Simulation summary

Calculations on InCrSe2 (space group No. 160) with r²SCAN + SOC yield an orbital moment per In atom (M ∥ a) of 0.001 μB. With r²SCAN + SOC, we obtain for TiCoAl2 (space group No. 123) a Ti orbital moment for magnetization along the c axis of -0.009 μB and an orbital moment per Ti atom (M ∥ a) of -0.001 μB. With r²SCAN + SOC, we obtain for LaCoZn2 (space group No. 63) a La orbital moment for magnetization along the c axis of -0.002 μB and a Co orbital moment for magnetization along the c axis of 0.053 μB. Calculations on Mg2Co5PtB2 (space group No. 127) with r²SCAN + SOC yield a Pt orbital moment for magnetization along the c axis of 0.119 μB.